When AuCsTe (space group Cmcm) is calculated with HSEsol, the conventional cell volume is 500.8 Å³ and the number of atoms in the cell is 12.